{"formula": "K2NaGaP2", "sg": "Ibam", "xc": "r2SCAN+rVV10", "highest phonon frequency [cm-1]": 322, "highest longitudinal phonon frequency at gamma [cm-1]": 322, "mean phonon frequency [cm-1]": 169, "Debye temperature of the mean phonon frequency [K]": 324, "widest phonon gap [cm-1]": 11, "zero point energy [meV/atom]": 31.4}
{"formula": "ilmenite-type TiSnO3", "sg": "R-3", "xc": "r2SCAN+rVV10", "highest phonon frequency [cm-1]": 741, "highest longitudinal phonon frequency at gamma [cm-1]": 741, "mean phonon frequency [cm-1]": 343, "Debye temperature of the mean phonon frequency [K]": 658, "widest phonon gap [cm-1]": 0, "zero point energy [meV/atom]": 63.8}